Computed values

At the r2SCAN+rVV10 level, Al3CuNi in #156 (partner: Al(111), face: (1 0 1)) shows an adhesion energy per unit area on Al(111) calculated with r2SCAN+rVV10 of 2.86 J/m².